First-principles data

SrCuAgAs2 in P4/nmm, tetragonal was studied in DFT (r2SCAN), where its mean Sr Bader volume equals 18.9 Å³, its mean Cu Bader volume equals 14.8 Å³, its mean Ag Bader volume equals 20.9 Å³ and its mean As Bader volume equals 24.0 Å³.